First-principles data

* bcc sodium: PBE unit-cell volume 74.34 Å³, number of atoms in the cell 2
* Co6Ta7 μ phase: MACE-MPA-0 (machine-learned potential) unit-cell volume (hexagonal axes) 562.0 Å³, number of formula units Z 3, volume per atom 14.41 Å³
* trigonal Zn3ZrY2 (P-3m1, trigonal): r2SCAN unit-cell volume (Z = 1) 126.9 Å³
* rhombohedral GeCrTe3 (R-3, rhombohedral): PBE+D3(BJ) unit-cell volume (hexagonal axes) 794.7 Å³, number of formula units Z 6, volume per atom 26.49 Å³
* orthorhombic GaCa3As3 (Pnma, orthorhombic): r²SCAN+rVV10 unit-cell volume 677.9 Å³, number of atoms in the cell 28
* tetragonal NiZr3 (P4/mmm, tetragonal): r2SCAN unit-cell volume (Z = 1) 78.28 Å³
* rhombohedral Al2Ca4Sb2Se3 (R-3m, rhombohedral): r2SCAN unit-cell volume (hexagonal axes) 898.3 Å³, number of formula units Z 3, volume per atom 27.22 Å³
* rhombohedral CeK2CsF6 (R3, rhombohedral): r²SCAN+U unit-cell volume (hexagonal axes) 672.6 Å³, number of atoms in the cell 30
* tetragonal Al3ZnCu2PdRh (P4/nmm, tetragonal): r2SCAN unit-cell volume 211.2 Å³, number of atoms in the cell 16, volume per atom 13.20 Å³
* CsPd3Tl3Pb2 (P-3m1): r2SCAN unit-cell volume 267.4 Å³, number of formula units Z 1
* tetragonal Mg3AuRh4 (P4/mmm, tetragonal): PBEsol unit-cell volume (8 atoms) 118.4 Å³
* tetragonal CrCoN2 (P-4m2, tetragonal): PBEsol unit-cell volume 38.24 Å³, number of formula units Z 1, volume per atom 9.560 Å³
* orthorhombic AgY (Cmcm, orthorhombic): BEEF-vdW unit-cell volume 201.9 Å³, number of atoms in the cell 8
* (NH4)6Sb4(SO4)3F12 (P3): B3LYP (remark: it relaxed far from the starting structure) unit-cell volume 2081 Å³, number of atoms in the cell 183
* hcp silver (P6_3/mmc, hexagonal): LDA unit-cell volume 32.11 Å³, number of atoms in the cell 2
* tetragonal NiLa4 (I4/m, tetragonal): r2SCAN unit-cell volume (Z = 2) 318.7 Å³, volume per atom 31.87 Å³